Within r2SCAN meta-GGA, L12 PdAu3 (space group Pm-3m) is found to have an interband ε2 at 3 eV of 12 and an interband ε2 at 5 eV of 5.2.